{"formula": "cubic ZnGa2O4(110)/spinel ZnRh2O4(110) junction, lattice match 2", "xc": "r2SCAN+rVV10", "work of interfacial separation [J m-2]": 4.35, "closest atomic contact across the interface [Å]": 1.98, "potential step due to the interface dipole [eV]": -0.136}
{"formula": "orthorhombic Si2CN4(100)/orthorhombic inverse perovskite Sr3SiO(010) junction", "xc": "r2SCAN+rVV10", "work of interfacial separation [J m-2]": 1.80, "closest atomic contact across the interface [Å]": 1.62, "potential step due to the interface dipole [eV]": 2.28}
{"formula": "zircon-type HfSiO4(101)/orthorhombic YF3(010) junction", "xc": "r2SCAN+rVV10", "work of interfacial separation [J m-2]": 1.06, "closest atomic contact across the interface [Å]": 2.15, "potential step due to the interface dipole [eV]": -0.18}
{"formula": "cubic SiC2N4(110)/cubic Ge(110) junction", "xc": "r2SCAN+rVV10", "work of interfacial separation [J m-2]": 1.23, "closest atomic contact across the interface [Å]": 1.93, "potential step due to the interface dipole [eV]": 0.983}
{"formula": "tetragonal AlInP2(112) [zincblende (110)]/trigonal SrZn2As2(10-11) junction", "xc": "r2SCAN+rVV10", "work of interfacial separation [J m-2]": 0.67, "closest atomic contact across the interface [Å]": 2.36, "potential step due to the interface dipole [eV]": 1.11}
{"formula": "Tl(0001) on TiSi(210) (FeB structure)", "xc": "r2SCAN+rVV10", "work of separation (WoS) [J m-2]": 1.17, "work of adhesion Wad (at most 2γ_metal) [J m-2]": 0.94, "contact angle θ [°]": 0, "interface spacing [Å]": 2.36}
{"formula": "cubic TiN(100)/tetragonal V3B2(100) junction", "xc": "r2SCAN+rVV10", "work of interfacial separation [J m-2]": 3.63, "closest atomic contact across the interface [Å]": 2.00, "CPD [eV]": -0.774}
{"formula": "hexagonal Mg(0001)/orthorhombic Nb3B4(101) junction, lattice match 4", "xc": "r2SCAN+rVV10", "work of interfacial separation [J m-2]": 2.85, "closest atomic contact across the interface [Å]": 2.43, "CPD [eV]": -0.839}
{"formula": "trigonal Ni2In3(01-11)/orthorhombic AlTaO4(010) junction", "xc": "r2SCAN+rVV10", "remark": "this method failed a lab check: work of separation", "work of interfacial separation [J m-2]": 0.761}
{"formula": "cubic CdS(110)/orthorhombic Sb2Se3(100) junction, lattice match 2", "xc": "r2SCAN+rVV10", "work of interfacial separation [J m-2]": 0.220, "closest atomic contact across the interface [Å]": 2.85, "potential step due to the interface dipole [eV]": 0.441}
{"formula": "delafossite PtCoO2(0001)/orthorhombic Fe3Al2Si4(010) junction, lattice match 3", "xc": "r2SCAN+rVV10", "work of interfacial separation [J m-2]": 5.93, "closest atomic contact across the interface [Å]": 2.28, "CPD [eV]": 0.345}
{"formula": "Fm-3m SrF2(110) on I41/amd Mg2NF(001), fit 3", "xc": "r2SCAN+rVV10", "work of interfacial separation [J m-2]": 0.744, "closest atomic contact across the interface [Å]": 2.01, "potential step due to the interface dipole [eV]": -1.06}
{"formula": "body-centered cubic Nb(100)/orthorhombic inverse perovskite Sr3SiO(010) junction", "xc": "r2SCAN+rVV10", "remark": "this method failed a lab check: work of separation", "work of interfacial separation [J m-2]": 1.44}
{"formula": "I-42m Cu2HgSiTe4(001) on F-43m BeSe(110)", "xc": "r2SCAN+rVV10", "work of interfacial separation [J m-2]": 0.207, "closest atomic contact across the interface [Å]": 2.60, "potential step due to the interface dipole [eV]": 0.368}
{"formula": "trigonal La2O3(0001)/trigonal Ge2As2Te5(0001) junction", "xc": "r2SCAN+rVV10", "work of interfacial separation [J m-2]": 0.436, "closest atomic contact across the interface [Å]": 3.55, "potential step due to the interface dipole [eV]": -0.158}
{"formula": "cubic BaF2(111)/cubic GaSb(111)A junction, lattice match 2", "xc": "r2SCAN+rVV10", "work of interfacial separation [J m-2]": 0.645, "closest atomic contact across the interface [Å]": 2.09, "potential step due to the interface dipole [eV]": -1.19}